Within r²SCAN, the Sc-Cu-Zn compound Sc5CuZn4 in P4/mmm, #123 is found to have a unit cell volume of 181.7 Å³ and a number of formula units Z of 1.